Computed values

1. Ti4Ir7Co (C2/m), at 2.5 GPa: DFT-PBEsol average volume per atom 14.9 Å³/atom
2. AlW3N6 (#12): DFT-r2SCAN bulk modulus B_0 324 GPa
3. Cs2BiInBr6 (#148): r2SCAN+rVV10 E_form -1.34 eV atom⁻¹
4. V2CN (#166): DFT-r2SCAN E_form -0.87 eV atom⁻¹
5. Hg3S2F2 (#199): G0W0 with spin-orbit coupling computed bandgap 3.42 eV
6. Hg center in Ga30In6N36: VASP (HSE06 on PBE+U geometries) log10 hole capture coefficient -7.53 cm³/s, electron radiative capture coefficient 0.205 10⁻¹³ cm³/s
7. BaGe3 (I4/mmm): DFT-r2SCAN mass density 5.98 g cm⁻³, E_compound − E_competing phases 146 meV atom⁻¹, atomisation energy per atom 3.74 eV atom⁻¹, Fermi-level density of states 0.41 per eV per atom
8. Mg3Fe9Cr4O24 (#1): DFT-r2SCAN mass density 4.56 g cm⁻³, E_compound − E_competing phases 80 meV atom⁻¹, atomisation energy per atom 5.21 eV atom⁻¹
9. BaRh2Zn2B (#123): DFT-r2SCAN mass density 7.52 g cm⁻³, atomisation energy per atom 4.15 eV atom⁻¹, Fermi-level density of states 0.31 per eV per atom
10. RbNi2O4 (#166): r2SCAN+U average volume per atom 13.2 Å³/atom
11. Sc3Si (Cmcm): DFT-PBE E_form -0.45 eV atom⁻¹
12. CoCl (cobalt(I) chloride) (#225), start: r²SCAN: G0W0@r2SCAN r2SCAN+G0W0 band gap 1.52 eV, minimum spin-conserving direct band gap (r2SCAN+G0W0) 1.82 eV, splitting between majority- and minority-spin conduction band minima in r²SCAN-based G0W0 0.00 eV, exchange splitting of the valence band maximum from G₀W₀ on top of r²SCAN 0.00 eV
13. CuAuS (#67): DFT-HSE06 computed bandgap 0.44 eV
14. Ba2PdTiO6 (Fm-3m): DFT-HSE06 computed bandgap 2.18 eV
15. CdPbS2 (#115): DFT-r2SCAN mass density 5.263 g cm⁻³, mean nearest-neighbour (NN) spacing 2.639 Å, unit-cell parameter a 4.347 Å, unit-cell parameter c 6.407 Å, ⟨d⟩ from the Pb site to its 4 NNs 2.840 Å
16. ScGeO2N (#12): DFT-HSE06 computed direct band gap 3.43 eV, mass density 4.57 g cm⁻³
17. Zr2TiBeN (Cmcm): r2SCAN+rVV10 solar absorptance of a flat surface 46 %, quasi-static Q_LSPR (−ε_1/ε_2) at 633 nm 0.00, reflectivity at 633 nm 55 %
18. Fe4BeB (#125): DFT-r2SCAN E_form -0.18 eV atom⁻¹
19. DySbOS2 (#31): DFT-r2SCAN E_form -1.91 eV atom⁻¹
20. Cr4ZnSiB4 (#65): DFT-r2SCAN bulk modulus B_0 254 GPa
21. CaPt2Zn3 (#63): DFT-r2SCAN net magnetic moment μ 0.00 μB/atom
22. MgI2 (magnesium diiodide) (#166), -2.4% biaxial strain in (0001), no Poisson relaxation: PBE+D4 frequency of the lowest Γ-point optical mode (negative values denote imaginary frequencies) 67.28 cm⁻¹
23. Li2BaSnS4 (#121): DFT-r2SCAN net magnetic moment μ 0.00 μB/atom
24. BaHgI2 (#225): r2SCAN+rVV10 average volume per atom 37.4 Å³/atom